First-principles data

HSE run on magnesium orthovanadate (No. 64) finished: formation energy per atom = -2.68 eV per atom
r²SCAN run on BiAg2Ca8 (No. 12) finished: formation energy per atom = -0.28 eV per atom
r²SCAN run on CdZn2SSe2 (I-4m2) finished: formation energy per atom = -0.84 eV per atom
r²SCAN run on InNi2Y2 (No. 127) finished: formation energy per atom = -0.50 eV per atom